Computed values

1. MoVS<sub>4</sub>, atomically thin sheet: LDA DOS near E<sub>F</sub> (about ±0.4 eV) 0.527 states/eV per atom
2. Hf2GaC (R3m): PBEsol DOS near E<sub>F</sub> (about ±0.4 eV) 0.352 states/eV per atom
3. Ru7CuAl6 (P4/mmm), Cd substituting for Al (site 1 of 3), 16.7% Cd: vdW-DF3-opt1 DOS near E<sub>F</sub> (about ±0.4 eV) 0.972 states/eV per atom
4. Nb<sub>4</sub>AsP<sub>3</sub> (Cm): SOGGA DOS near E<sub>F</sub> (about ±0.4 eV) 0.247 states/eV per atom
5. ZrPtAl (P-62c), Ir incorporated on the Pt sublattice (IrPt) (next to 6 Al and 3 Zr), 1/12 substitution: r²SCAN DOS near E<sub>F</sub> (about ±0.4 eV) 0.467 states/eV per atom
6. Mg<sub>2</sub>ZrPt<sub>3</sub> (P-3m1), In incorporated on the Mg sublattice (InMg) (site 3 of 3), 1/12 substitution: HSEsol DOS near E<sub>F</sub> (about ±0.4 eV) 0.387 states/eV per atom
7. YScSn (P4/nmm), neutral Sc vacancy, 24-atom cell: BLYP DOS near E<sub>F</sub> (about ±0.4 eV) 1.174 states/eV per atom
8. MoZn<sub>12</sub> (Im-3): optB88-vdW DOS near E<sub>F</sub> (about ±0.4 eV) 0.329 states/eV per atom
9. RhCoAl<sub>2</sub> (Fm-3m), Fe incorporated on the Co sublattice (FeCo), 1/8 substitution: r²SCAN DOS near E<sub>F</sub> (about ±0.4 eV) 0.302 states/eV per atom
10. D019 WCo3 (P63/mmc): HSE06 DOS near E<sub>F</sub> (about ±0.4 eV) 0.354 states/eV per atom, spin polarization P close to the Fermi level 12.38 %, largest local spin magnetic moment μ<sub>spin</sub> 1.150 μ_B
11. AgAu (Pmma), 1 + 1 superlattice: HSE06 (remark: doubtful: the k-mesh, or the interpolation on it, may be too coarse) DOS near E<sub>F</sub> (about ±0.4 eV) 0.212 states/eV per atom
12. Zr<sub>3</sub>Al<sub>3</sub>Si<sub>2</sub>C<sub>4</sub> (P-3m1): HSE06 DOS near E<sub>F</sub> (about ±0.4 eV) 0.183 states/eV per atom, c<sub>11</sub> 310.4 GPa, c<sub>12</sub> 105.1 GPa, c<sub>13</sub> 76.68 GPa, c<sub>33</sub> 282.2 GPa, c<sub>44</sub> -7.38 GPa
13. Ga<sub>4</sub>AlN<sub>2</sub>As<sub>3</sub> (Cm): PBEsol DOS near E<sub>F</sub> (about ±0.4 eV) 0.120 states/eV per atom
14. La5Sn3Cl (P63/mcm), neutral Sn vacancy, 36-atom cell: HISS (remark: doubtful: the average over energy may be far from the value at the Fermi level itself, and can even change the other way) DOS near E<sub>F</sub> (about ±0.4 eV) 0.663 states/eV per atom
15. CaNiSb<sub>2</sub> (P4/nmm), neutral antisite Sb on the Ni sublattice (SbNi), 32-atom supercell: v2-sregTM DOS near E<sub>F</sub> (about ±0.4 eV) 0.499 states/eV per atom
16. Ba<sub>8</sub>Cu<sub>3</sub>Pd<sub>3</sub>Zn<sub>2</sub> (P1): PBEsol DOS near E<sub>F</sub> (about ±0.4 eV) 0.708 states/eV per atom
17. La<sub>2</sub>Nb<sub>25</sub>C<sub>27</sub> (I4/mmm), dopant pair: middle: r²SCAN DOS near E<sub>F</sub> (about ±0.4 eV) 0.366 states/eV per atom
18. HfZr<sub>7</sub>N<sub>8</sub> (C2/m), F incorporated on the N sublattice (FN) (site 4 of 4), 1/24 substitution: optB88-vdW DOS near E<sub>F</sub> (about ±0.4 eV) 0.336 states/eV per atom
19. Au<sub>2</sub>Ag<sub>7</sub>InSn<sub>2</sub> (Amm2), neutral Sn vacancy (VSn) (next to 6 Ag, 2 In and 4 Sn), 36-atom supercell: vdW-DF3-opt1 (remark: doubtful) DOS near E<sub>F</sub> (about ±0.4 eV) 0.250 states/eV per atom
20. Ir6Zn3ZrAl2 (Immm), -0.75% biaxial strain in the (100) plane: PBEsol DOS near E<sub>F</sub> (about ±0.4 eV) 0.240 states/eV per atom, strain-induced change in total energy 2.129 meV/atom, ⟨σ<sub>∥</sub>⟩ (tension positive) -3.344 GPa
21. FeCu<sub>4</sub>S<sub>4</sub> (I-42m): PBEsol DOS near E<sub>F</sub> (about ±0.4 eV) 0.404 states/eV per atom, spin polarization P close to the Fermi level 39.98 %, largest local spin magnetic moment μ<sub>spin</sub> 2.899 μ_B
22. Zr<sub>4</sub>GaSi (P4/mcc): vdW-DF3-opt2 DOS near E<sub>F</sub> (about ±0.4 eV) 0.863 states/eV per atom
23. Pt2Al (I4/mmm): HSE06 DOS near E<sub>F</sub> (about ±0.4 eV) 0.285 states/eV per atom, G<sub>Hill</sub> 58.65 GPa, Young's modulus E in the Hill approximation 161.4 GPa, c<sub>11</sub> 312.9 GPa, c<sub>12</sub> 128.6 GPa, c<sub>13</sub> 203.1 GPa
24. Ir3Co (Imm2), spins parallel: HSE06 DOS near E<sub>F</sub> (about ±0.4 eV) 0.464 states/eV per atom, spin polarization P close to the Fermi level -6.81 %, largest local spin magnetic moment μ<sub>spin</sub> 2.413 μ_B
25. Ru<sub>2</sub>CoNi<sub>2</sub>Al<sub>3</sub> (R3m), neutral Co vacancy (VCo), 32-atom supercell: r²SCAN DOS near E<sub>F</sub> (about ±0.4 eV) 0.465 states/eV per atom, spin polarization P close to the Fermi level -33.10 %, total magnetic moment per cell 10.29 μ_B, largest local spin magnetic moment μ<sub>spin</sub> 2.230 μ_B
26. 2H-tantalum disulfide (P6<sub>3</sub>/mmc), Bi incorporated on the Ta sublattice (BiTa), dopant: Bi, 25%: LDA DOS near E<sub>F</sub> (about ±0.4 eV) 0.666 states/eV per atom
27. Hf<sub>4</sub>Zr<sub>2</sub>CoBi<sub>2</sub> (Amm2): r²SCAN DOS near E<sub>F</sub> (about ±0.4 eV) 0.707 states/eV per atom
28. TaVCu<sub>6</sub>Zn<sub>4</sub> (I4/mmm), at p = 20 GPa: r²SCAN DOS near E<sub>F</sub> (about ±0.4 eV) 0.438 states/eV per atom
29. CuSn<sub>2</sub>SeS<sub>3</sub> (R-3m), neutral antisite Sn on the S sublattice (SnS), 28-atom supercell: r²SCAN+D3(BJ)-ATM DOS near E<sub>F</sub> (about ±0.4 eV) 0.256 states/eV per atom
30. PdAu<sub>6</sub> (P4/mmm), Cd incorporated on the Au sublattice (CdAu) (10-fold site), 1/24 substitution: PBEsol DOS near E<sub>F</sub> (about ±0.4 eV) 0.304 states/eV per atom
31. Zr<sub>2</sub>AgS<sub>4</sub> (I4<sub>1</sub>/amd): PBEsol DOS near E<sub>F</sub> (about ±0.4 eV) 0.389 states/eV per atom
32. D03 Cu<sub>3</sub>Al, Pd incorporated on the Al sublattice (PdAl), 1/8 substitution: r²SCAN+rVV10 DOS near E<sub>F</sub> (about ±0.4 eV) 0.259 states/eV per atom